Simulation summary

We ran r2SCAN on Sr10Fe10O29 (space group #47) and found that its unit cell volume is 566.9 Å³ and its number of atoms in the cell is 49.